[PBEsol] CsLiSe (P4/nmm, tetragonal): heat capacity at 300 K under constant pressure = 72.90 J/(mol K), entropy at 298.15 K = 120.30 J/(mol K), directionally averaged long-wavelength refractive index = 2.145, optical birefringence (extraordinary minus ordinary) = -0.076
[PBEsol] Hf₂CN₄ (P-3m1, trigonal): heat capacity at 300 K under constant pressure = 120.68 J/(mol K), entropy at 298.15 K = 130.97 J/(mol K), directionally averaged long-wavelength refractive index = 2.557, optical birefringence (extraordinary minus ordinary) = 0.385
[r2SCAN] ZrRu2Ge (P4/mmm) (remark: doubtful: the result may have an error that comes from the set-up or the analysis): heat capacity at 300 K under constant pressure = 94.92 J/(mol K), entropy at 298.15 K = 123.68 J/(mol K)